{"compound": "As2Na2Si", "space_group": "Ibam", "method": "DFT-r2SCAN", "unit cell volume (Z = 4) [Å³]": 477.4, "volume per atom [Å³]": 23.87}
{"compound": "Y2InGaO6", "space_group": "P-6m2", "method": "DFT-PBEsol", "unit cell volume [Å³]": 131.6, "number of atoms in the cell": 10}
{"compound": "LaO2Rb", "space_group": "R-3m", "method": "SevenNet-l3i5+D3(BJ) (machine-learned potential)", "cell volume V (hexagonal axes) [Å³]": 234.7, "number of atoms in the cell": 12}
{"compound": "cubic tin monotelluride", "method": "DFT-r2SCAN", "cell volume [Å³]": 257.0, "number of atoms in the cell": 8}
{"compound": "Rb2Po2O5", "space_group": "Imm2", "method": "DFT-r2SCAN", "unit cell volume [Å³]": 349.6, "number of formula units Z": 2}
{"compound": "Br5GaH2", "space_group": "P1", "method": "r2SCAN+D4", "unit cell volume (8 atoms) [Å³]": 222.1}
{"compound": "VPd2", "space_group": "Immm", "method": "DFT-PBEsol", "volume of the unit cell (Z = 2) [Å³]": 83.09}
{"compound": "C2ErTa", "space_group": "R-3m", "method": "SevenNet-0 (machine-learned potential)", "volume of the unit cell (hexagonal axes) [Å³]": 157.2, "number of formula units Z": 3, "volume per atom [Å³]": 13.10}
{"compound": "Bi3Sb4ScSe6Te6", "space_group": "Pm", "method": "HSE06+D3", "volume of the conventional unit cell [Å³]": 603.1, "number of atoms in the cell": 20, "volume per atom [Å³]": 30.16}
{"compound": "InSbTe2", "space_group": "P4/mmm", "method": "DFT-HSE06", "volume of the conventional unit cell [Å³]": 121.6, "number of atoms in the cell": 4}
{"compound": "L11 PtAg", "space_group": "R-3m", "method": "PET-OMat-S (machine-learned potential)", "unit-cell volume (hexagonal axes, 6 atoms) [Å³]": 98.35, "volume per atom [Å³]": 16.39}
{"compound": "Mg4Te5Zn", "space_group": "R3m", "method": "DFT-r2SCAN", "conventional cell volume (hexagonal axes, 30 atoms) [Å³]": 981.5}
{"compound": "HfSc2Si", "space_group": "P42/n", "method": "DFT-r2SCAN", "unit cell volume [Å³]": 666.6, "number of formula units Z": 8}
{"compound": "SnSi4C5", "space_group": "I-4", "method": "DFT-PBEsol", "unit-cell volume [Å³]": 225.4, "number of atoms in the cell": 20, "volume per atom [Å³]": 11.27}
{"compound": "Hf3Zr2", "space_group": "Cmcm", "method": "DFT-r2SCAN", "cell volume V (20 atoms) [Å³]": 456.2}
{"compound": "CaLa2Te4", "space_group": "P2/m", "method": "r2SCAN+rVV10", "conventional cell volume [Å³]": 264.6, "number of formula units Z": 1}
{"compound": "As2CsPa", "space_group": "P63/mmc", "method": "DFT-r2SCAN", "unit cell volume [Å³]": 266.9, "number of atoms in the cell": 8, "volume per atom [Å³]": 33.36}
{"compound": "FeNi2Ti3", "space_group": "Cmmm", "method": "DFT-r2SCAN", "cell volume [Å³]": 160.3, "number of formula units Z": 2, "volume per atom [Å³]": 13.36}
{"compound": "AlAs2B", "space_group": "R3m", "method": "DFT-HSE06", "volume of the conventional unit cell (hexagonal axes, Z = 3) [Å³]": 217.6}
{"compound": "ringwoodite (magnesium orthosilicate)", "method": "DFT-PBEsol", "volume of the unit cell [Å³]": 526.9, "number of atoms in the cell": 56}
{"compound": "BeCd4S2Te3", "space_group": "R3m", "method": "DFT-PBEsol", "volume of the unit cell (hexagonal axes) [Å³]": 834.3, "number of formula units Z": 3, "volume per atom [Å³]": 27.81}
{"compound": "AgAl8AuNi2Sr4", "space_group": "Cm", "method": "MACE-MPA-0 (machine-learned potential)", "unit cell volume [Å³]": 709.5, "number of formula units Z": 2, "volume per atom [Å³]": 22.17}
{"compound": "Pt4GeSi", "space_group": "C2/m", "method": "PET-OMAD-S (machine-learned potential)", "unit cell volume [Å³]": 190.0, "number of formula units Z": 2, "volume per atom [Å³]": 15.83}
{"compound": "Gd3Al3B2Si", "space_group": "P63/mmc", "method": "PBE+U", "unit cell volume [Å³]": 334.4, "number of atoms in the cell": 18}
{"compound": "C2CaLa4Sn2Sr", "space_group": "I4/mmm", "method": "DFT-PBEsol", "unit-cell volume [Å³]": 540.3, "number of atoms in the cell": 20, "volume per atom [Å³]": 27.01}
{"compound": "Ag2InGaTe2Se2", "space_group": "C2", "method": "r2SCAN+rVV10", "conventional cell volume [Å³]": 462.4, "number of formula units Z": 2}
{"compound": "AgAsCa2", "space_group": "Fm-3m", "method": "DFT-PBEsol", "unit cell volume [Å³]": 371.6, "number of formula units Z": 4}
{"compound": "GaLa2RuSb", "space_group": "P4/mmm", "method": "r2SCAN+rVV10", "cell volume (Z = 1) [Å³]": 138.8}
{"compound": "terbium niobate (TbNbO4)", "space_group": "Imm2", "method": "DFT-r2SCAN", "unit cell volume (12 atoms) [Å³]": 265.6}
{"compound": "AgCa2P2Pd", "space_group": "Amm2", "method": "DFT-PBEsol", "cell volume V [Å³]": 238.7, "number of formula units Z": 2}
{"compound": "Al3Si2Y3Zn", "space_group": "P-62m", "method": "HSEsol", "volume of the unit cell (9 atoms) [Å³]": 172.1}
{"compound": "nickel orthophosphate (Ni3(PO4)2)", "space_group": "Cmce", "method": "r2SCAN+U", "volume of the conventional unit cell (52 atoms) [Å³]": 502.8}